1. LiBr3 (R-3m, rhombohedral): r²SCAN+rVV10 mean Bader basin volume V_Bader of Li 3.8 Å³, mean Bader basin volume V_Bader of Br 35.5 Å³